DFT results

When Hf2Zr3Rh2 [C2/m] is calculated with r²SCAN, the Vzz(Hf) is -6.54 ×10²¹ V/m², the ηQ(Hf) is 0.80, the magnitude of CQ(Hf) is 533 MHz, the highest nuclear quadrupole resonance frequency of hafnium is 106 MHz, the Vzz(Rh) is 10.2 ×10²¹ V/m² and the ηQ(Rh) is 0.33.